DFT results

crystal & symmetry & method & remark & result \\
\hline
aluminum phosphate & C2 & DFT (PBE) & - & total magnetic moment per formula unit 0.00 μB \\
Nb$_5$S$_{12}$Zn & P2/c & r²SCAN+rVV10 & - & net magnetic moment 0.00 μB per formula unit \\
Ga$_2$HfO$_4$ & P2/m & r2SCAN meta-GGA & - & magnetic moment 0.00 μB per formula unit \\
2H-lead iodide & - & r²SCAN+rVV10 & - & total spin moment 0.00 μB per formula unit \\
Cu$_2$PdSc$_8$ & C2/m & r2SCAN meta-GGA & - & total magnetic moment 0.00 μB/formula unit \\
BiInO$_2$ & Imma & r²SCAN+rVV10 & - & total magnetic moment 0.00 μB per formula unit \\
C$_4$HfTi$_3$ & Cmmm & r2SCAN meta-GGA & - & total spin moment per formula unit 0.00 μB \\
CsF$_4$Ho & C2/m & r²SCAN+rVV10 & 4f moments left out & magnetic moment per formula unit 0.00 μB \\
Ga$_2$N$_2$Sr & R$\bar{3}$m & r2SCAN meta-GGA & - & magnetic moment 0.00 μB per formula unit \\
PtV$_7$ & Pm$\bar{3}$ & DFT (PBE) & - & magnetic moment per formula unit 0.00 μB \\
O$_8$TaTi$_2$V & P1 & r²SCAN+D3(BJ)-ATM & another spin order may be lower & total magnetic moment per formula unit 2.00 μB \\
Na$_2$OS$_2$Si & Cmc2$_1$ & r2SCAN meta-GGA & - & magnetic moment 0.00 μB/formula unit \\
CCrTi$_3$ & P4/mmm & r2SCAN meta-GGA & - & total spin moment 0.00 μB/formula unit \\
La3Pd7Ge4 & C2/m & r2SCAN meta-GGA & - & total spin moment 0.00 μB/formula unit \\
AmOBr & P4/nmm & r²SCAN+rVV10 & - & net moment per formula unit 6.0 μB \\
AuCl$_4$Fr$_2$ & P4/mmm & r²SCAN+rVV10 & - & magnetic moment 0.00 μB/formula unit \\
BiInS$_2$ & P6$_3$/mcm & DFT (PBEsol) & - & net magnetic moment 0.00 μB per formula unit \\
MgNiTc2O6 & R-3 & r²SCAN+U & the magnetic order is undecided & net moment per formula unit 2.0 μB \\
Cu$_3$InO$_6$ & R$\bar{3}$m & r2SCAN meta-GGA & the magnetic order is undecided & total magnetic moment 1.41 μB/formula unit \\
2H-tantalum diselenide & P6$_3$/mmc & optB86b-vdW & - & magnetic moment 0.00 μB/formula unit \\
Gd$_2$In$_4$O$_{15}$Sr$_6$ & C2 & PBE+U & another spin order may be lower & magnetic moment 14.01 μB per formula unit \\
PtS$_6$Sc$_2$Sr & P$\bar{1}$ & r²SCAN+rVV10 & - & net magnetic moment 0.00 μB per formula unit \\
CuKNd$_2$Se$_4$ & Cmcm & DFT (PBE) & 4f moments left out & net magnetic moment 0.00 μB per formula unit \\
YPo & Fm-3m & r2SCAN meta-GGA & - & net moment 0.00 μB/formula unit \\